| crystal | symmetry | system | functional | remark | result |
|---|---|---|---|---|---|
| cubic Fr2AgAmI6 | Fm-3m | - | HSE06 | - | calculated band gap 1.2 eV |
| monoclinic RbAuI3 | C2/m | - | r2SCAN + SOC | The undoped crystal's own electrons and holes change the coefficient by 10 μV/K or more up to 10¹⁹ per cm³ at 600 K and up to 10²⁰ at 900 K, and the second set's often at heavier doping and lower temperature too. Those values, of which some even have their sign reversed, hang on the gap, and on giving electrons and holes the same relaxation time. r2SCAN usually makes a gap too narrow. HSE06 gives these bands a gap of 0.79 eV | undoped Seebeck coefficient (best conducting, 300 K) -636 μV/K; undoped Seebeck coefficient (best conducting, 600 K) -364 μV/K; undoped Seebeck coefficient (best conducting, 900 K) -271 μV/K; undoped Seebeck coefficient (second, 300 K) 124 μV/K; undoped Seebeck coefficient (second, 600 K) -60 μV/K; undoped Seebeck coefficient (second, 900 K) -112 μV/K |
| cubic ordered Cd0.75Zn0.25O | P-43m | electron transport | r2SCAN + SOC | The undoped crystal's own electrons and holes change the coefficient by 10 μV/K or more up to 10¹⁸ per cm³ at 600 K and up to 10¹⁹ at 900 K, and the second set's often at heavier doping and lower temperature too. Those values hang on the gap, and on giving electrons and holes the same relaxation time. r2SCAN usually makes a gap too narrow. HSE06 gives these bands a gap of 1.21 eV | Seebeck coefficient at 600 K (doping 1e+18 per cm³) -128 μV/K; Seebeck coefficient at 600 K (doping 1e+19 per cm³) -112 μV/K |
| Si | - | interstitial Cu (Cu(i)) diffusion, +1 charge state | HSE06 | - | migration barrier (in all three dimensions) 0.15 eV |
| tetragonal Sr2Zn4In3Ge | P-4m2 | - | r2SCAN | - | resistivity times mean free path along worst axis 31.8 ×10⁻¹⁶ Ω m² |
| hexagonal TiTaNi6 | P-6m2 | - | r2SCAN | - | mean Bader basin volume (Ti) 9.0 Å³; mean Bader basin volume (Ta) 12.4 Å³; mean Bader basin volume (Ni) 12.0 Å³ |
| rhombohedral Ag2Mn(BO3)2 | R-3 | T = 300 K | r2SCAN+U | - | lattice thermal conductivity within one 100 nm grain (a) 3.1 W/(m K); lattice thermal conductivity within one 100 nm grain (b) 3.1 W/(m K); lattice thermal conductivity within one 100 nm grain (c) 1.3 W/(m K) |
| P41212 SiO2(100) on C2/m BiSe2(100) | - | - | r2SCAN+rVV10 | - | shortest distance across 1.88 Å |
| orthorhombic Mg2PtNpO8 | Cmmm | - | r2SCAN | - | net magnetic moment 0.0 μB per atom |
| rhombohedral Y2PtAl6Si4 | R-3m | - | r2SCAN | - | formation energy -0.6 eV per atom |
| BaTi2O5 | Pnma | C on O's site, site 4c at 0.33 0.25 0.07, in the growth that favours it most | r2SCAN with HSE06 band edges | further charges may be stable | formation energy with Fermi level at valence band top (charge 0) 4.23 eV; formation energy with Fermi level at valence band top (charge -1) 7.23 eV |
| LuSc3O6 | R-3 | - | r2SCAN | - | median energy of the optical transitions 8.453 eV |
| C6H8CaO7 | C2/m | - | r2SCAN+rVV10 | - | mean electron effective mass 6.00 electron masses |
| tetragonal SrPt2GaGe | P4/nmm | - | r2SCAN | - | colour CIELAB (L*) 85; colour CIELAB (a*) -2; colour CIELAB (b*) 15; colour CIELAB (C*) 15 |
| rhombohedral CaLa3Pt3 | R-3 | - | r2SCAN | - | nearest neighbours (La–Pt) 2.92 Å; nearest neighbours (Ca–Pt) 2.95 Å |
| anti-Th3P4-type Y4Sb3 | - | - | r2SCAN+rVV10 | metallic, and in good metals electrons carry most of the heat | bulk over shear modulus 1.91; longitudinal sound speed 4.38 km/s; transverse sound speed 2.43 km/s; mean sound speed 2.71 km/s; Debye temperature 267 K; minimum lattice thermal conductivity 0.56 W/(m K) |
| orthorhombic Pd2TiO6 | Cmmm | - | r2SCANh | - | formation energy -1.4 eV per atom |
| trigonal AlSiCN | P3m1 | - | LAK | - | volume 10 Å³ per atom |
| LiH(100) on LiF(100) | - | - | r2SCAN+rVV10 | - | work of separation 0.881 J/m²; shortest distance across 2.01 Å; interface dipole 0.751 eV |
| rhombohedral Ba2NiTeO6 | R-3m | - | r2SCAN+U and HSE06 | has imaginary modes | static dielectric constant 16 |
| cubic NiZr6Cl15 | Im-3m | - | r2SCAN | - | site moments (Ni) 0.31 μB; site moments (Zr) 0.06 μB |
| monoclinic GeSeS | P21/c | electron transport | r2SCAN + SOC | - | Seebeck coefficient at 900 K (doping 1e+18 per cm³) -656 μV/K; Seebeck coefficient at 900 K (doping 1e+19 per cm³) -458 μV/K; Seebeck coefficient at 900 K (doping 1e+20 per cm³) -265 μV/K; Seebeck coefficient at 900 K (doping 1e+21 per cm³) -104 μV/K |
| tetragonal Sr2PdH4 | I4/mmm | with the lattice vectors of Ca2PdH4 | PET-MAD-S 1.6 (machine-learned potential) | - | bulk modulus 75 GPa |
| monoclinic CaBiBO4 | C2/m | - | TM | - | hole mass (harmonic mean over directions) 1.176 m_e |
| orthorhombic V3FeRu2 | Cmmm | - | r2SCAN | - | resistivity times mean free path along worst axis 16.9 ×10⁻¹⁶ Ω m² |
| monoclinic ordered CaI1.5Cl0.5 | C2/m | - | HSE06 | - | calculated band gap 4.8 eV |
| tetragonal PdPt4Au4 | I4/mmm | - | r2SCAN | - | formation energy 0.0 eV per atom |
| GaAs | - | interstitial Zr (Zr(i)) diffusion, +2 charge state, unpaired electrons: 2 | RPA+ on HSE06's orbitals | The search reached its limit of time before it had tried every likely hop, so a lower path is likelier than usual; If the spin changes on the way, to 0 unpaired electrons, the barrier in r2SCAN could be as low as 1.20 eV; If the spin changes on the way, to 0 unpaired electrons, the barrier in HSE06 could be as low as 1.32 eV | migration barrier (in all three dimensions) 1.91 eV |
| rhombohedral ZnGaF3 | R-3c | - | r2SCAN | - | density 4.82 g/cm³; energy above competing phases 190 meV/atom; cohesive energy 3.53 eV/atom |
| monoclinic Sb3AsTe6(10-2) surface | P21/m | outermost layer Te, subsurface Te and Te | r2SCAN+rVV10 | - | outer atoms move out from slab middle (Te) 0.33 Å |
| CoGe4 | I4/mmm | - | r2SCAN | - | resistivity times mean free path along worst axis 15.5 ×10⁻¹⁶ Ω m² |
| BaSrCaTeO6 | Cm | - | RS-DDH | - | calculated band gap 6.2 eV |